Computed values

* Rh-In-Sn compound RhInSn (Ima2): r²SCAN bulk modulus B<sub>0</sub> 112 GPa
* C13H15AlN2 (P-1): r2SCAN+rVV10 bulk modulus B<sub>0</sub> 11 GPa
* Co3Si (Fm-3m): r²SCAN bulk modulus B<sub>0</sub> 226 GPa
* Sc-Pt-Ga compound ScPtGa (P-6m2): PET-MAD-S 1.6 (machine-learned potential) bulk modulus B<sub>0</sub> 119 GPa
* Pb<sub>3</sub>Ge<sub>5</sub> (lead germanide) (Amm2): PBEsol bulk modulus B<sub>0</sub> 46 GPa
* Cu-Al compound CuAl (P2<sub>1</sub>/m): r²SCAN bulk modulus B<sub>0</sub> 121 GPa
* anhydrous calcium tartrate (CaH<sub>4</sub>C<sub>4</sub>O<sub>6</sub>) (C222<sub>1</sub>): r²SCAN bulk modulus B<sub>0</sub> 55 GPa
* Pd3Ni3Cd2 (Pmmm): MACE-MPA-0 (machine-learned potential) bulk modulus B<sub>0</sub> 125 GPa